ilmenite-type calcium metastannate by BSE on r2SCAN → X-ray linear dichroism (XLD) at the oxygen K edge 1.14 Mb, BSE depth of the lowest-energy O K-edge XAS peak below the CBM 0.0 eV